First-principles data

When Ba$_{3}$Fe$_{2}$RhO$_{9}$ (No. 186) is calculated with r2SCAN+U, the r.m.s. amplitude of thermal vibration of Ba along the c-axis at T = 298 K is 0.086 Å, the square root of the mean-square displacement (MSD) of Ba along an axis normal to c at 298 K is 0.078 Å, the r.m.s. amplitude of thermal vibration of Fe along the c-axis at T = 298 K is 0.065 Å, the square root of the mean-square displacement (MSD) of Fe along an axis normal to c at 298 K is 0.068 Å, the r.m.s. amplitude of thermal vibration of Rh along the c-axis at T = 298 K is 0.057 Å and the square root of the mean-square displacement (MSD) of Rh along an axis normal to c at 298 K is 0.060 Å.

When Gd2OSeF2 (P63/m) is calculated with DFT (r2SCAN), the r.m.s. amplitude of thermal vibration of F along the c-axis at T = 298 K is 0.087 Å and the square root of the mean-square displacement (MSD) of F along an axis normal to c at 298 K is 0.092 Å.